Calculated properties

Compound; Symmetry; Theory; Result
Ta2Nb3Mo; P-3m1, no. 164; PET-OMat-S (machine-learned potential); "volume of the conventional unit cell 106.9 Å³; number of atoms in the cell 6"
fluorite-type niobium dihydride; Fm-3m, no. 225; PET-OMat-S (machine-learned potential); "unit-cell volume (Z = 4) 96.03 Å³; volume per atom 8.002 Å³"
Hg2TeO4; P2/c, no. 13; r2SCAN+D3(BJ); "cell volume 262.4 Å³; number of formula units Z 2; volume per atom 18.74 Å³"
TaAsP; C2/m, no. 12; PBE; unit cell volume (Z = 4) 207.5 Å³
TiPdSi; P4/nmm; PBEsol; "cell volume V 87.90 Å³; number of atoms in the cell 6"
LuYRh2; P4/mmm; r2SCAN; "volume of the conventional unit cell (Z = 2) 153.8 Å³; volume per atom 19.22 Å³"
MgZnTe2; R3m, no. 160; PET-OMat-S (machine-learned potential); "unit cell volume (hexagonal axes) 384.5 Å³; number of formula units Z 3"
GeGa2S4; C2/m, no. 12; r2SCAN; "cell volume 277.7 Å³; number of atoms in the cell 14; volume per atom 19.84 Å³"
Na2PtC2; P-3m1, no. 164; PBE; unit cell volume (5 atoms) 93.98 Å³
Fe2AlB2; Cmmm; PBEsol; "cell volume V 88.97 Å³; number of atoms in the cell 10"
Ta3TiC2Ge2; P3m1; PBEsol; unit cell volume (8 atoms) 109.6 Å³
silver trifluoride; P6_122, no. 178; r2SCANh; "unit cell volume (24 atoms) 341.5 Å³; volume per atom 14.23 Å³"